DFT results

With r²SCAN+rVV10, we obtain for CuSe2Br [P21/c] an isochoric heat capacity (50 K) of 42.0 J/(mol K), an isochoric heat capacity (100 K) of 72.4 J/(mol K), an isochoric heat capacity (200 K) of 91.2 J/(mol K), an isochoric heat capacity (298 K) of 95.6 J/(mol K), an isochoric heat capacity (600 K) of 98.8 J/(mol K) and an isochoric heat capacity (1000 K) of 99.2 J/(mol K).

With DFT-r2SCAN, we obtain for CaZrRuO6 [P-31c] an isochoric heat capacity (50 K) of 29.7 J/(mol K), an isochoric heat capacity (100 K) of 73.8 J/(mol K), an isochoric heat capacity (200 K) of 140.4 J/(mol K), an isochoric heat capacity (298 K) of 175.5 J/(mol K), an isochoric heat capacity (600 K) of 209.7 J/(mol K) and an isochoric heat capacity (1000 K) of 218.7 J/(mol K).

With r²SCAN+rVV10, we obtain for ordered Rb0.75K0.25TlCl2 [R-3m] an isochoric heat capacity (50 K) of 60.4 J/(mol K), an isochoric heat capacity (100 K) of 85.6 J/(mol K), an isochoric heat capacity (200 K) of 96.0 J/(mol K), an isochoric heat capacity (298 K) of 98.0 J/(mol K), an isochoric heat capacity (600 K) of 99.2 J/(mol K) and an isochoric heat capacity (1000 K) of 99.6 J/(mol K).

With DFT-r2SCAN, we obtain for NbSiO4 [I41/amd] an isochoric heat capacity (50 K) of 7.2 J/(mol K), an isochoric heat capacity (100 K) of 32.4 J/(mol K), an isochoric heat capacity (200 K) of 73.8 J/(mol K), an isochoric heat capacity (298 K) of 98.4 J/(mol K), an isochoric heat capacity (600 K) of 130.8 J/(mol K) and an isochoric heat capacity (1000 K) of 142.2 J/(mol K).

With DFT-r2SCAN, we obtain for Zr9S2 [I41/amd] an isochoric heat capacity (50 K) of 74 J/(mol K), an isochoric heat capacity (100 K) of 173 J/(mol K), an isochoric heat capacity (200 K) of 240 J/(mol K), an isochoric heat capacity (298 K) of 257 J/(mol K), an isochoric heat capacity (600 K) of 270 J/(mol K) and an isochoric heat capacity (1000 K) of 273 J/(mol K).

With DFT-r2SCAN, we obtain for RhSbO4 [P21/c] an isochoric heat capacity (50 K) of 10.2 J/(mol K), an isochoric heat capacity (100 K) of 39.0 J/(mol K), an isochoric heat capacity (200 K) of 81.6 J/(mol K), an isochoric heat capacity (298 K) of 106.8 J/(mol K), an isochoric heat capacity (600 K) of 135.6 J/(mol K) and an isochoric heat capacity (1000 K) of 144.6 J/(mol K).

Calculations on Al4Cr2O9 [P-3c1] with r²SCAN+U yield an isochoric heat capacity (50 K) of 6 J/(mol K), an isochoric heat capacity (100 K) of 46 J/(mol K), an isochoric heat capacity (200 K) of 165 J/(mol K), an isochoric heat capacity (298 K) of 244 J/(mol K), an isochoric heat capacity (600 K) of 333 J/(mol K) and an isochoric heat capacity (1000 K) of 358 J/(mol K).

Calculations on LuBi2O4I [P4/mmm] with DFT-r2SCAN yield an isochoric heat capacity (50 K) of 56.8 J/(mol K), an isochoric heat capacity (100 K) of 100.0 J/(mol K), an isochoric heat capacity (200 K) of 149.6 J/(mol K), an isochoric heat capacity (298 K) of 172.0 J/(mol K), an isochoric heat capacity (600 K) of 192.0 J/(mol K) and an isochoric heat capacity (1000 K) of 196.8 J/(mol K).

With r²SCAN+rVV10, we obtain for GdOBr [P4/nmm] an isochoric heat capacity (50 K) of 23.4 J/(mol K), an isochoric heat capacity (100 K) of 41.7 J/(mol K), an isochoric heat capacity (200 K) of 58.5 J/(mol K), an isochoric heat capacity (298 K) of 65.7 J/(mol K), an isochoric heat capacity (600 K) of 72.3 J/(mol K) and an isochoric heat capacity (1000 K) of 73.8 J/(mol K).

With r²SCAN+rVV10, we obtain for GeTe [Pnma] an isochoric heat capacity (50 K) of 24.6 J/(mol K), an isochoric heat capacity (100 K) of 39.4 J/(mol K), an isochoric heat capacity (200 K) of 46.8 J/(mol K), an isochoric heat capacity (298 K) of 48.4 J/(mol K), an isochoric heat capacity (600 K) of 49.6 J/(mol K) and an isochoric heat capacity (1000 K) of 49.8 J/(mol K). In experiments on GeTe (R3m), the heat capacity is 49.8 J/(mol K) (298 K).

Calculations on Ca2GaVO6 [P21/c] with DFT-r2SCAN yield an isochoric heat capacity (50 K) of 21 J/(mol K), an isochoric heat capacity (100 K) of 75 J/(mol K), an isochoric heat capacity (200 K) of 155 J/(mol K), an isochoric heat capacity (298 K) of 194 J/(mol K), an isochoric heat capacity (600 K) of 233 J/(mol K) and an isochoric heat capacity (1000 K) of 243 J/(mol K).

Calculations on Cs2NaYSb2 [Ibam] with r²SCAN+rVV10 yield an isochoric heat capacity (50 K) of 88.8 J/(mol K), an isochoric heat capacity (100 K) of 126.0 J/(mol K), an isochoric heat capacity (200 K) of 142.8 J/(mol K), an isochoric heat capacity (298 K) of 146.4 J/(mol K), an isochoric heat capacity (600 K) of 148.8 J/(mol K) and an isochoric heat capacity (1000 K) of 149.4 J/(mol K).

With r²SCAN+rVV10, we obtain for TlSbH2Cl8 [P-1] an isochoric heat capacity (50 K) of 115 J/(mol K), an isochoric heat capacity (100 K) of 181 J/(mol K), an isochoric heat capacity (200 K) of 241 J/(mol K), an isochoric heat capacity (298 K) of 262 J/(mol K), an isochoric heat capacity (600 K) of 278 J/(mol K) and an isochoric heat capacity (1000 K) of 286 J/(mol K).

Calculations on Sr2BiAlSe5 [Cmc21] with r²SCAN+rVV10 yield an isochoric heat capacity (50 K) of 95.4 J/(mol K), an isochoric heat capacity (100 K) of 163.8 J/(mol K), an isochoric heat capacity (200 K) of 203.4 J/(mol K), an isochoric heat capacity (298 K) of 214.2 J/(mol K), an isochoric heat capacity (600 K) of 221.4 J/(mol K) and an isochoric heat capacity (1000 K) of 223.2 J/(mol K).

Calculations on CsCr5Se8 [C2/m] with DFT-r2SCAN yield an isochoric heat capacity (50 K) of 99 J/(mol K), an isochoric heat capacity (100 K) of 220 J/(mol K), an isochoric heat capacity (200 K) of 305 J/(mol K), an isochoric heat capacity (298 K) of 328 J/(mol K), an isochoric heat capacity (600 K) of 344 J/(mol K) and an isochoric heat capacity (1000 K) of 347 J/(mol K).

With DFT-r2SCAN, we obtain for Dy3CuGeS7 [P63] an isochoric heat capacity (50 K) of 77 J/(mol K), an isochoric heat capacity (100 K) of 163 J/(mol K), an isochoric heat capacity (200 K) of 245 J/(mol K), an isochoric heat capacity (298 K) of 271 J/(mol K), an isochoric heat capacity (600 K) of 292 J/(mol K) and an isochoric heat capacity (1000 K) of 296 J/(mol K).

With DFT-r2SCAN, we obtain for PbFCl-type HoSF an isochoric heat capacity (50 K) of 13.8 J/(mol K), an isochoric heat capacity (100 K) of 36.3 J/(mol K), an isochoric heat capacity (200 K) of 59.4 J/(mol K), an isochoric heat capacity (298 K) of 67.2 J/(mol K), an isochoric heat capacity (600 K) of 72.9 J/(mol K) and an isochoric heat capacity (1000 K) of 74.1 J/(mol K).

With DFT-r2SCAN, we obtain for YNiB4 [I4/mmm] an isochoric heat capacity (50 K) of 9.0 J/(mol K), an isochoric heat capacity (100 K) of 32.4 J/(mol K), an isochoric heat capacity (200 K) of 70.8 J/(mol K), an isochoric heat capacity (298 K) of 96.6 J/(mol K), an isochoric heat capacity (600 K) of 130.8 J/(mol K) and an isochoric heat capacity (1000 K) of 142.2 J/(mol K).

With DFT-r2SCAN, we obtain for NaEuAsS4 [Ama2] an isochoric heat capacity (50 K) of 54.6 J/(mol K), an isochoric heat capacity (100 K) of 104.3 J/(mol K), an isochoric heat capacity (200 K) of 146.3 J/(mol K), an isochoric heat capacity (298 K) of 160.3 J/(mol K), an isochoric heat capacity (600 K) of 170.8 J/(mol K) and an isochoric heat capacity (1000 K) of 172.9 J/(mol K).

Calculations on cubic perovskite CsCaF3 [Pm-3m] with DFT-r2SCAN yield an isochoric heat capacity (50 K) of 38.0 J/(mol K), an isochoric heat capacity (100 K) of 73.5 J/(mol K), an isochoric heat capacity (200 K) of 104.0 J/(mol K), an isochoric heat capacity (298 K) of 114.0 J/(mol K), an isochoric heat capacity (600 K) of 122.0 J/(mol K) and an isochoric heat capacity (1000 K) of 123.5 J/(mol K).

Calculations on K2MgF4 [I4/mmm] with DFT-r2SCAN yield an isochoric heat capacity (50 K) of 31.5 J/(mol K), an isochoric heat capacity (100 K) of 84.0 J/(mol K), an isochoric heat capacity (200 K) of 135.1 J/(mol K), an isochoric heat capacity (298 K) of 153.3 J/(mol K), an isochoric heat capacity (600 K) of 168.7 J/(mol K) and an isochoric heat capacity (1000 K) of 172.2 J/(mol K).

Calculations on MgIn2VF6 [Fm-3m] with r²SCAN+U yield an isochoric heat capacity (50 K) of 74 J/(mol K), an isochoric heat capacity (100 K) of 139 J/(mol K), an isochoric heat capacity (200 K) of 201 J/(mol K), an isochoric heat capacity (298 K) of 224 J/(mol K), an isochoric heat capacity (600 K) of 243 J/(mol K) and an isochoric heat capacity (1000 K) of 247 J/(mol K).

With r²SCAN+U, we obtain for InCrO3 [Pnma] an isochoric heat capacity (50 K) of 12.5 J/(mol K), an isochoric heat capacity (100 K) of 34.5 J/(mol K), an isochoric heat capacity (200 K) of 72.5 J/(mol K), an isochoric heat capacity (298 K) of 94.0 J/(mol K), an isochoric heat capacity (600 K) of 115.5 J/(mol K) and an isochoric heat capacity (1000 K) of 121.0 J/(mol K).

With DFT-r2SCAN, we obtain for SrCu(SeO3)2 [C2/c] an isochoric heat capacity (50 K) of 47 J/(mol K), an isochoric heat capacity (100 K) of 101 J/(mol K), an isochoric heat capacity (200 K) of 160 J/(mol K), an isochoric heat capacity (298 K) of 193 J/(mol K), an isochoric heat capacity (600 K) of 231 J/(mol K) and an isochoric heat capacity (1000 K) of 242 J/(mol K).